Calculated properties

cesium hexafluoroniobate (CsNbF<sub>6</sub>) (R-3, No. 148) by PBEsol => unit cell volume (hexagonal axes, Z = 3) 448.0 Å³
Cs<sub>2</sub>PbCdBr<sub>6</sub> (Fm-3m, No. 225) by r2SCAN+rVV10 => volume of the unit cell (Z = 4) 1468 Å³, volume per atom 36.69 Å³